Simulation summary

Formula & Space group & Theory & Magnetic moment per formula unit [μB] \\
\hline
zinc pyroarsenate & C2/m & r²SCAN+rVV10 & 0.00 \\